DFT results

At the r²SCAN level, Ga4Ir3La2Mg [P-4m2, No. 115] shows a conventional cell volume (Z = 1) of 195.6 Å³.
According to PBE+U, Au2GdSn4 [Pnma, No. 62] has a conventional cell volume of 704.8 Å³ and a number of atoms in the cell of 28.
At the HSE06+D3 level, K7AsS2 [I4/mmm] shows a conventional cell volume of 618.6 Å³, a number of formula units Z of 2 and a volume per atom of 30.93 Å³.
At the WC level, disodium telluride [P63/mmc, No. 194] shows a conventional cell volume of 165.5 Å³ and a number of formula units Z of 2.
At the PET-MAD-S 1.6 (machine-learned potential) level, lithium fluorosilicate [P321, No. 150] shows a conventional cell volume (27 atoms) of 259.9 Å³ and a volume per atom of 9.626 Å³.
According to HSE06, alpha-lithium hexahydroaluminate has a conventional cell volume (hexagonal axes, Z = 6) of 517.2 Å³ and a volume per atom of 8.620 Å³.
At the AM05 level, scandium sesquiselenide [Immm, No. 71] shows a conventional cell volume of 323.4 Å³ and a number of atoms in the cell of 10.
According to PBEsol, Ni7Al2Ge2 [P-6m2] has a conventional cell volume of 131.4 Å³ and a number of formula units Z of 1.
According to r²SCAN+rVV10, Al4Cs2NiSi2 [I4/mmm, No. 139] has a conventional cell volume (Z = 2) of 517.7 Å³.
According to r²SCAN, Al4BaS7 [Pmn21, No. 31] has a conventional cell volume (24 atoms) of 552.2 Å³.
According to LAK, wurtzite indium(III) arsenide [P63mc, No. 186] has a conventional cell volume of 120.1 Å³ and a number of formula units Z of 2.
At the r²SCAN+rVV10 level, AgF8Ta [Cmcm, No. 63] shows a conventional cell volume (Z = 4) of 531.6 Å³.
At the r²SCAN+rVV10 level, olivine-type GdGeNaO4 shows a conventional cell volume of 394.0 Å³, a number of atoms in the cell of 28 and a volume per atom of 14.07 Å³.
At the PBEsol level, Ba2H6Os [Fm-3m, No. 225] shows a conventional cell volume of 503.7 Å³ and a number of atoms in the cell of 36.
At the PBE level, tetragonal zirconium oxide shows a conventional cell volume (Z = 2) of 69.30 Å³.
At the r²SCAN level, AuGa3Pd4Sr2 [P-4m2, No. 115] shows a conventional cell volume (10 atoms) of 202.7 Å³.